BrClHTm in #186 by r2SCAN+rVV10 -> quadrupole coupling size (Br) 41.3 MHz, highest NQR line (Br) 20.6 MHz, field gradient Vzz (Cl) 0.52 ×10²¹ V/m², field gradient's asymmetry (Cl) 0.00, quadrupole coupling size (Cl) 1.03 MHz, highest NQR line (Cl) 0.515 MHz
Ba-Sr-Ca compound Ba6SrCa2 in #69 by DFT-r2SCAN -> quadrupole coupling size (Ca) 0.101 MHz, highest NQR line (Ca) 0.020 MHz
Hf2Zr2C3 in C2/m by DFT-r2SCAN -> quadrupole coupling size (Zr) 33.0 MHz, highest NQR line (Zr) 9.90 MHz
Y-Rh-Zn compound YRh3Zn2 in #191 by DFT-r2SCAN -> quadrupole coupling size (Zn) 21.1 MHz, highest NQR line (Zn) 6.33 MHz
CaGeSe2 in #123 by DFT-r2SCAN -> quadrupole coupling size (Ge) 2.62 MHz, highest NQR line (Ge) 0.437 MHz
La4MgRu in F-43m by DFT-r2SCAN -> quadrupole coupling size (Ru) 73.4 MHz, highest NQR line (Ru) 22.0 MHz
SrLaAuTe2Se in Cmcm by r2SCAN+rVV10 -> quadrupole coupling size (La) 17.6 MHz, highest NQR line (La) 3.76 MHz, field gradient Vzz (Te) 29.2 ×10²¹ V/m², field gradient's asymmetry (Te) 0.07, field gradient Vzz (Se) -16.2 ×10²¹ V/m², field gradient's asymmetry (Se) 0.91
Ca-Ta-Ni compound CaTaNi10 in #47 by DFT-r2SCAN -> quadrupole coupling size (Ta) 2418 MHz, highest NQR line (Ta) 516 MHz
KGd(SO4)2·H2O in #14 by DFT-r2SCAN -> quadrupole coupling size (Gd) 168 MHz, highest NQR line (Gd) 92.2 MHz
Ba-Pd-Cu compound BaPd2Cu3 in #191 by DFT-r2SCAN -> quadrupole coupling size (Pd) 135 MHz, highest NQR line (Pd) 40.5 MHz, field gradient Vzz (Cu) 6.10 ×10²¹ V/m², field gradient's asymmetry (Cu) 0.42, quadrupole coupling size (Cu) 32.5 MHz, highest NQR line (Cu) 16.7 MHz
Mg-Cu-In compound Mg2CuIn2 in #72 by DFT-r2SCAN -> quadrupole coupling size (Cu) 12.5 MHz, highest NQR line (Cu) 7.02 MHz, field gradient Vzz (In) -9.81 ×10²¹ V/m², field gradient's asymmetry (In) 0.92, quadrupole coupling size (In) 183 MHz, highest NQR line (In) 28.3 MHz
Sc-Pd-Sn compound ScPdSn2 in #139 by DFT-r2SCAN -> quadrupole coupling size (Pd) 30.4 MHz, highest NQR line (Pd) 9.11 MHz